DFT results

InTi2Cl6 in C2/m / r²SCAN+U+rVV10 / volume: 27 Å3/atom
RbBi2F7 in Pmmn / HSE06 / theoretical lowest direct bandgap: 5.61 eV / theoretical SOC-corrected band gap: 4.86 eV